CaYGe2 (Amm2) by r²SCAN -> elastic stiffness C11 141 GPa, elastic stiffness C12 46.9 GPa, elastic stiffness C13 20.9 GPa, elastic stiffness C22 134 GPa, elastic stiffness C23 30.9 GPa, elastic stiffness C33 141 GPa
La3Cu2In3 (C2/m) by r²SCAN -> elastic stiffness C11 85.5 GPa, elastic stiffness C12 55.8 GPa, elastic stiffness C13 21.5 GPa, elastic stiffness C22 96.2 GPa, elastic stiffness C23 52.1 GPa, elastic stiffness C33 77.9 GPa
TaP4S5Cl5 (P-1) by r²SCAN+rVV10 -> elastic stiffness C45 0.3 GPa, elastic stiffness C46 0.2 GPa, elastic stiffness C56 0.3 GPa
Ti5TaRu6 (Immm) by r²SCAN -> elastic stiffness C44 98.0 GPa, elastic stiffness C55 164 GPa, elastic stiffness C66 97.6 GPa
Ba2SrCr2O8 (P1) by r²SCAN+U -> elastic stiffness C44 37.4 GPa, elastic stiffness C55 38.1 GPa, elastic stiffness C66 25.6 GPa, elastic stiffness C14 -8.6 GPa, elastic stiffness C15 -2.9 GPa, elastic stiffness C16 -0.6 GPa
Ag2Pt3O8 (C2/m) by r²SCAN -> elastic stiffness C44 49.7 GPa, elastic stiffness C55 24.2 GPa, elastic stiffness C66 22.0 GPa, elastic stiffness C15 -1.1 GPa, elastic stiffness C25 -12.9 GPa, elastic stiffness C35 -37.5 GPa
MgTiV(PO4)3 (Cc) by r²SCAN+U -> elastic stiffness C11 199 GPa, elastic stiffness C12 85.9 GPa, elastic stiffness C13 93.0 GPa, elastic stiffness C22 247 GPa, elastic stiffness C23 112 GPa, elastic stiffness C33 230 GPa
V8Sn (I4/mmm) by r²SCAN -> elastic stiffness C11 237 GPa, elastic stiffness C12 148 GPa, elastic stiffness C13 110 GPa, elastic stiffness C33 256 GPa, elastic stiffness C44 69.0 GPa, elastic stiffness C66 65.0 GPa
Ag2AlBSe4 (I-4) by r²SCAN -> elastic stiffness C11 94.2 GPa, elastic stiffness C12 57.2 GPa, elastic stiffness C13 58.8 GPa, elastic stiffness C33 79.7 GPa, elastic stiffness C44 15.1 GPa, elastic stiffness C66 30.3 GPa
AsO2 (arsenic dioxide) (P-1) by r²SCAN+rVV10 -> elastic stiffness C24 -3.1 GPa, elastic stiffness C25 -8.8 GPa, elastic stiffness C26 12.3 GPa, elastic stiffness C34 -35.7 GPa, elastic stiffness C35 7.0 GPa, elastic stiffness C36 -4.9 GPa
Al2TiCl8 (C2/c) by r²SCAN+U+rVV10 -> elastic stiffness C11 25.5 GPa, elastic stiffness C12 10.3 GPa, elastic stiffness C13 9.0 GPa, elastic stiffness C22 17.0 GPa, elastic stiffness C23 6.3 GPa, elastic stiffness C33 25.0 GPa
BaCuN (C2/c) by r²SCAN -> elastic stiffness C46 -1.5 GPa
C4H10ClNO (P-1) by r²SCAN+rVV10 -> elastic stiffness C11 29.1 GPa, elastic stiffness C12 9.5 GPa, elastic stiffness C13 19.4 GPa, elastic stiffness C22 20.0 GPa, elastic stiffness C23 7.7 GPa, elastic stiffness C33 24.8 GPa
Ba(C2H2O4)(C2O4)·2H2O (C2/c) by r²SCAN+rVV10 -> elastic stiffness C44 12.3 GPa, elastic stiffness C55 21.8 GPa, elastic stiffness C66 23.0 GPa, elastic stiffness C15 9.2 GPa, elastic stiffness C25 0.7 GPa, elastic stiffness C35 -3.0 GPa
Bi2In4S9 (P2_1/m) by r²SCAN+rVV10 -> elastic stiffness C44 29.0 GPa, elastic stiffness C55 16.3 GPa, elastic stiffness C66 20.7 GPa, elastic stiffness C15 -1.4 GPa, elastic stiffness C25 4.7 GPa, elastic stiffness C35 -2.3 GPa
Mn2Rh3Si (Cmmm) by r²SCAN -> elastic stiffness C11 337 GPa, elastic stiffness C12 130 GPa, elastic stiffness C13 139 GPa, elastic stiffness C22 347 GPa, elastic stiffness C23 140 GPa, elastic stiffness C33 294 GPa